Computed values

r2SCAN+rVV10 run on KAuBr2 in I4/mcm finished: total magnetic moment per atom = 0.00 Bohr magnetons per atom
r2SCAN+rVV10 run on Bi3SIBr2 in C2/m finished: formation energy from the elements = -0.50 eV per atom